DFT results

crystal	symmetry	theory	volume [Å³ per atom]
C₁₅H₇F₃N₂OS	P1̄	r²SCAN+rVV10	11.4
MoRu₃	P6₃/mmc	PBEsol	13.8